First-principles data

| Compound | Symmetry | Functional | Result | lab value |
|---|---|---|---|---|
| orthorhombic CoTeO$_{3}$ | Pnma | r2SCAN meta-GGA | rigidity modulus 53 GPa; Young's modulus E 135 GPa | - |
| orthorhombic La$_{3}$BiO$_{7}$ | Cmcm | r2SCAN meta-GGA | rigidity modulus 62.1 GPa; Young's modulus E 159 GPa; Poisson's ratio 0.28; density 7.09 g cm⁻³; bulk modulus B 116 GPa; universal anisotropic index 0.32 | - |
| wurtz-stannite Ag$_{2}$CdSnS$_{4}$ | - | r2SCAN+rVV10 | rigidity modulus 12.8 GPa; Young's modulus E 35.8 GPa; Poisson's ratio 0.40; density 4.94 g cm⁻³; bulk modulus B 58.4 GPa; universal anisotropic index 0.43 | Ag2CdSnS4 (orthorhombic, Cmc21): density 4.9521 g/cm³ (X-ray density) |
| trigonal ZrNbB$_{2}$S | P3m1 | r2SCAN meta-GGA | rigidity modulus 142 GPa; Young's modulus E 345 GPa | - |
| orthorhombic SrAu | Cmcm | r2SCAN meta-GGA | rigidity modulus 19.1 GPa; Young's modulus E 50.0 GPa; Poisson's ratio 0.31; density 8.02 g cm⁻³; bulk modulus B 42.8 GPa; universal anisotropic index 0.18 | - |
| monoclinic VF$_{4}$ | P2$_{1}$/c | r2SCAN+U+rVV10 | rigidity modulus 24.1 GPa; Young's modulus E 56.6 GPa; Poisson's ratio 0.18; density 3.49 g cm⁻³; bulk modulus B 25.9 GPa; universal anisotropic index 3.2 | density 3.15 g/cm³ (293 K, pyknometry) |
| monoclinic Y$_{4}$MgS$_{7}$ | Cm | r2SCAN+rVV10 | rigidity modulus 40 GPa; Young's modulus E 103 GPa | - |
| rhombohedral Ba$_{3}$ZnO$_{4}$ | R$\bar{3}$c | r2SCAN meta-GGA | rigidity modulus 34 GPa; Young's modulus E 89 GPa | - |
| triclinic Bi$_{2}$MgF$_{12}$ | P$\bar{1}$ | r2SCAN+rVV10 | rigidity modulus 19.8 GPa; Young's modulus E 48.0 GPa; Poisson's ratio 0.21; density 5.61 g cm⁻³; bulk modulus B 27.0 GPa; universal anisotropic index 0.63 | - |
| CaIn2 | P63/mmc | r2SCAN+rVV10 | rigidity modulus 36 GPa; Young's modulus E 86 GPa | - |
| C2H7NO3S | P21/c | r2SCAN+rVV10 | rigidity modulus 10.2 GPa; Young's modulus E 26.6 GPa; Poisson's ratio 0.31; density 1.82 g cm⁻³; bulk modulus B 20.4 GPa; universal anisotropic index 2.2 | - |
| rhombohedral Ba$_{3}$Ag$_{2}$ | R$\bar{3}$ | r2SCAN+rVV10 | rigidity modulus 7 GPa; Young's modulus E 18 GPa | - |
| tetragonal Ag$_{2}$BeSiSe$_{4}$ | I$\bar{4}$ | r2SCAN meta-GGA | rigidity modulus 19.0 GPa; Young's modulus E 51.8 GPa; Poisson's ratio 0.36; density 5.29 g cm⁻³; bulk modulus B 61.3 GPa; universal anisotropic index 0.51 | - |
| SrAl2O4 | Pnma | r2SCAN meta-GGA | rigidity modulus 111 GPa; Young's modulus E 277 GPa | - |
| monoclinic Cs$_{4}$PbO$_{4}$ | P2$_{1}$/c | r2SCAN+rVV10 | rigidity modulus 8.8 GPa; Young's modulus E 23.7 GPa; Poisson's ratio 0.35; density 5.72 g cm⁻³; bulk modulus B 25.8 GPa; universal anisotropic index 1.0 | - |
| tetragonal TiAl$_{2}$Si | I4/mmm | r2SCAN meta-GGA | rigidity modulus 93 GPa; Young's modulus E 223 GPa | - |
| rhombohedral CaIn$_{2}$As$_{2}$ | R$\bar{3}$m | r2SCAN+rVV10 | rigidity modulus 34.0 GPa; Young's modulus E 84.6 GPa; Poisson's ratio 0.24; density 5.26 g cm⁻³; bulk modulus B 55.1 GPa; universal anisotropic index 0.52 | - |
| cubic MgNi$_{2}$ | Fd$\bar{3}$m | r2SCAN meta-GGA | rigidity modulus 71.5 GPa; Young's modulus E 183 GPa; Poisson's ratio 0.28; density 6.14 g cm⁻³; bulk modulus B 139 GPa; universal anisotropic index 0.18 | - |
| Ti3CAs | Cmcm | r2SCAN meta-GGA | rigidity modulus 112 GPa; Young's modulus E 277 GPa | - |
| tetragonal Pd$_{6}$SnSbTe | I4mm | r2SCAN meta-GGA | rigidity modulus 37.9 GPa; Young's modulus E 102 GPa; Poisson's ratio 0.35; density 9.89 g cm⁻³; bulk modulus B 113 GPa; universal anisotropic index 0.23 | - |
| tetragonal CaPt$_{3}$Ge | P4mm | r2SCAN meta-GGA | rigidity modulus 53.1 GPa; Young's modulus E 141 GPa; Poisson's ratio 0.33; density 12.5 g cm⁻³; bulk modulus B 136 GPa; universal anisotropic index 0.18 | - |
| tetragonal NaMgP | P4/nmm | r2SCAN meta-GGA | rigidity modulus 25.0 GPa; Young's modulus E 62.2 GPa; Poisson's ratio 0.24; density 2.04 g cm⁻³; bulk modulus B 40.6 GPa; universal anisotropic index 0.60 | - |
| tetragonal Ca$_{3}$SnS$_{4}$ | P4/mmm | r2SCAN meta-GGA | rigidity modulus 37.7 GPa; Young's modulus E 93.7 GPa; Poisson's ratio 0.24; density 3.23 g cm⁻³; bulk modulus B 60.5 GPa; universal anisotropic index 0.63 | - |
| LiPb2B5O10 | P21/m | r2SCAN meta-GGA | rigidity modulus 30.3 GPa; Young's modulus E 77.6 GPa; Poisson's ratio 0.28; density 5.17 g cm⁻³; bulk modulus B 55.5 GPa; universal anisotropic index 1.5 | - |
| hexagonal Y$_{3}$IrAl$_{3}$Sn$_{2}$ | P$\bar{6}$2m | r2SCAN meta-GGA | rigidity modulus 62.1 GPa; Young's modulus E 151 GPa; Poisson's ratio 0.21; density 6.57 g cm⁻³; bulk modulus B 87.1 GPa; universal anisotropic index 0.41 | - |
| tetragonal ZrPdAl$_{5}$ | P4/mmm | r2SCAN meta-GGA | rigidity modulus 64.2 GPa; Young's modulus E 163 GPa; Poisson's ratio 0.27; density 4.61 g cm⁻³; bulk modulus B 115 GPa; universal anisotropic index 0.16 | - |
| IrNb15N20 | Cm | r2SCAN meta-GGA | rigidity modulus 142 GPa; Young's modulus E 365 GPa | - |
| trigonal Cs$_{2}$RbAs$_{2}$Cl$_{9}$ | P$\bar{3}$m1 | r2SCAN+rVV10 | rigidity modulus 10 GPa; Young's modulus E 26 GPa | - |
| monoclinic Ta$_{5}$Co | C2/m | r2SCAN meta-GGA | rigidity modulus 77.2 GPa; Young's modulus E 205 GPa; Poisson's ratio 0.33; density 15.8 g cm⁻³; bulk modulus B 202 GPa; universal anisotropic index 0.15 | - |
| monoclinic La$_{4}$Ni$_{2}$Sn$_{5}$ | C2/m | r2SCAN meta-GGA | rigidity modulus 36.4 GPa; Young's modulus E 92.5 GPa; Poisson's ratio 0.27; density 7.29 g cm⁻³; bulk modulus B 67.2 GPa; universal anisotropic index 0.37 | - |
| cubic Ta$_{8}$CN$_{7}$ | Fm$\bar{3}$m | r2SCAN meta-GGA | rigidity modulus 137 GPa; Young's modulus E 364 GPa | - |
| tetragonal ZrZn$_{2}$In | P4/mmm | r2SCAN meta-GGA | rigidity modulus 65.1 GPa; Young's modulus E 161 GPa; Poisson's ratio 0.24; density 7.72 g cm⁻³; bulk modulus B 101 GPa; universal anisotropic index 0.13 | - |